{"formula": "Ca2Pd4AuAs3", "sg": "P-4m2", "xc": "DFT (r2SCAN)", "palladium 4d occupation number per atom": 9.3, "normalized first moment of the occupied Pd 4d projected density of states about E_F [eV]": -3.33, "gold 5d occupation number per atom": 9.8, "normalized first moment of the occupied Au 5d projected density of states about E_F [eV]": -4.40, "arsenic 4s occupation number per atom": 1.7, "normalized first moment of the occupied As 4s projected density of states about E_F [eV]": -11.56}
{"formula": "PtAuGa", "sg": "Imm2", "xc": "DFT (r2SCAN)", "volume [Å^3/atom]": 17.3}
{"formula": "Au13Si2", "sg": "P-1", "xc": "DFT (r2SCAN)", "plasma energy [eV]": 4.75, "RMS Fermi velocity [×10⁵ m/s]": 6.83, "resistivity–mean free path product (ρλ) [×10⁻¹⁶ Ω m²]": 16.1, "ω_p,min [eV]": 4.52, "Drude plasma energy (maximum over directions) [eV]": 5.00, "resistivity–mean free path product along the best axis [×10⁻¹⁶ Ω m²]": 14.5}
{"formula": "Hf3In2Al", "sg": "P4/mmm", "xc": "DFT (r2SCAN)", "crystal density [g/cm^3]": 10.74, "average nearest-neighbor distance [Å]": 3.004, "a-axis lattice constant [Å]": 3.074, "length of lattice vector c [Å]": 12.96, "average distance from the Hf site to its 12 nearest neighbors [Å]": 3.068}
{"formula": "KAg3Zn2", "sg": "Cmcm", "xc": "r2SCAN, with independent particles", "film extinction coefficient at 193 nm": 1.20, "refractive index n of the film at 193 nm": 0.86}
{"formula": "Pb9(ClO4)2F16", "sg": "R-3", "xc": "r2SCAN+rVV10 shifted to the HSE06 gap", "long-wavelength limit of the optical refractive index n_∞": 1.77, "ε_∞": 3.15, "refractive index at 589 nm": 1.80, "zero-frequency electronic birefringence Δn(0)": 0.006, "birefringence at 589 nm": 0.007, "Abbe's number": 41}
{"formula": "La8PtCu2", "sg": "C2/m", "xc": "DFT (r2SCAN)", "elastic stiffness C46 [GPa]": 2.4}
{"formula": "Ba4RhAsBr2", "sg": "P2/m", "xc": "r2SCAN+rVV10", "VB1–VB2 splitting [eV]": 0.19}
{"formula": "CdPtO2(OH)2", "sg": "P2_1/c", "xc": "r2SCAN+rVV10", "formation energy per atom [eV/atom]": -1.01}
{"formula": "Y3BiO7", "sg": "P-1", "case": "at 600 K", "xc": "DFT (r2SCAN)", "phononic part of the thermal conductivity for heat flow along the crystallographic a axis [W/mK]": 1.9, "κ_L,b [W/mK]": 1.9, "c-axis lattice thermal conductivity [W/mK]": 2.1}
{"formula": "A15 Nb3Au", "xc": "DFT (r2SCAN)", "EFG tensor eigenvalue V_zz for Nb [×10²¹ V/m²]": 7.13, "asymmetry parameter of the electric field gradient at Nb": 0.00, "magnitude of the Nb quadrupole coupling constant [MHz]": 55.2, "Nb NQR frequency ν_NQR (highest line) [MHz]": 9.20, "EFG tensor eigenvalue V_zz for Au [×10²¹ V/m²]": 0.00}
{"formula": "La3Mg5Ag2", "sg": "P4/mbm", "xc": "DFT (r2SCAN)", "magnetic polarization J [T]": 0.041, "spin polarization at the Fermi level [%]": 2}